{"formula": "AlInGaBAs4", "sg": "Pm", "xc": "PBEsol+D4", "cell volume (Z = 1) [Å³]": 167.7}
{"formula": "WCu2", "sg": "P6/mmm", "xc": "rSCAN", "cell volume [Å³]": 38.67, "number of formula units Z": 1}